First-principles data

Formula  Symmetry  Case  Method  Result
tetragonal PuPd6Hg  P4/mmm, #123  -  r²SCAN  magnitude of the Pu spin magnetic moment with spin-orbit coupling 3.88 μB
monoclinic TlMgGaI2Br4  C2, #5  fixed TlMgInI2Br4 cell  r²SCAN  lowest zone-center optical phonon frequency (negative if imaginary) 26.36 1/cm; orientationally averaged electronic relative permittivity εr,∞ 3.905; long-wavelength refractive index n∞ averaged over polarisation directions 1.976
In36TcTe18Se17  P3m1  -  r2SCAN+rVV10  mean atomic volume 31.9 Å3/atom
monoclinic Tl2NpBr2Cl4  C2/m, #12  -  r2SCAN+U  energy above the convex hull 8 meV per atom; ρ 5.31 g/cm³